Calculated properties

Formula & Symmetry & Method & Remark & Result & measured \\
\hline
Ca2TiTaO6 & P21/m & HSE & - & computed smallest direct gap 1.77 eV; computed E_g^SOC 1.66 eV & - \\
SmErO3 & Pnma & HSE & 4f levels left out & computed smallest direct gap 6.32 eV; computed E_g^SOC 6.29 eV & - \\
RbZn4SbO7 & P63mc & HSE & - & computed smallest direct gap 2.85 eV; computed E_g^SOC 2.84 eV; computed lowest direct energy gap with spin–orbit effects 2.85 eV & - \\
NdGdZn2As2O2 & P4mm & HSE & 4f levels left out & computed smallest direct gap 1.72 eV & - \\
KLi2BiCl6 & R-3 & HSE & - & computed smallest direct gap 4.84 eV; computed E_g^SOC 3.89 eV; computed lowest direct energy gap with spin–orbit effects 3.92 eV & - \\
C24H24FeN6O2S2 & P-1 & HSE & - & computed smallest direct gap 2.22 eV & - \\
AgCuHgSnTe4 & I-4 & HSE & - & computed smallest direct gap 0.29 eV & - \\
Rb2Mg2S3 & C2/m & HSE & - & computed smallest direct gap 3.44 eV & - \\
Ra2MnPuO6 & Fmmm & HSE & - & computed smallest direct gap 2.89 eV & - \\
K2Ti2O5 & C2/m & HSE & - & computed smallest direct gap 5.06 eV; computed E_g^SOC 5.05 eV & - \\
WO3 & P212121 & GW (G₀W₀@r2SCAN) & - & computed smallest direct gap 3.31 eV; spectral weight of the quasiparticle peak at the VBM 0.73; Z factor at the conduction band edge 0.79; computed E_g^SOC 3.23 eV; computed lowest direct energy gap with spin–orbit effects 3.24 eV & WO3 (P21/c): smallest direct gap 3.5 eV (direct optical gap, photoelectrochemical), band gap 2.6 eV (bulk) \\
Sb(AsF6)(OH)Cl3 & Pnma & HSE & - & computed smallest direct gap 4.48 eV & - \\